DFT results

r2SCAN meta-GGA run on Zr3Tc2Cu [#123] finished: worst-axis ρ0λ = 11.0 ×10⁻¹⁶ Ω m²
r2SCAN meta-GGA run on Hf2TaRu5Si2 [#127], 99Ru Mössbauer spectrum finished: mean IS (vs. metallic Ru) = -0.22 mm/s